Simulation summary

Ge2SSe (space group Pmc21), sheet, 3 layers by rev-vdW-DF2 => cleavage energy Ecl 0.51 J m⁻²
Sc3PbN (space group Pm-3m, no. 221) by r2SCAN => ρ(300 K) 37.3 uOhm cm